First-principles data

Zr3Nb3N4 (R32) / PBEsol / volume of the unit cell (hexagonal axes): 391.8 Å³ / number of atoms in the cell: 30
NbTi2Si6 (C222) / MACE-MPA-0 (machine-learned potential) / volume of the unit cell (Z = 2): 256.8 Å³
orthorhombic FMn₃O₅ (Pmn2₁) / r²SCAN+U / volume of the unit cell: 177.1 Å³ / number of formula units Z: 2
Pd2S (P-3m1) / r2SCAN / volume of the unit cell: 47.19 Å³ / number of formula units Z: 1
hexagonal Ag₅In (P-62m) / HSEsol / volume of the unit cell: 104.8 Å³ / number of atoms in the cell: 6 / volume per atom: 17.46 Å³
tetragonal F₂HSc (P4/mmm) / SevenNet-l3i5 (machine-learned potential) / volume of the unit cell: 67.41 Å³ / number of formula units Z: 1 / volume per atom: 16.85 Å³
Hf2Si (I4/mcm) / LDA / volume of the unit cell (Z = 4): 212.2 Å³
rhombohedral Cd₂ClP (R3m) / r2SCAN / volume of the unit cell (hexagonal axes): 336.1 Å³ / number of formula units Z: 3 / volume per atom: 28.01 Å³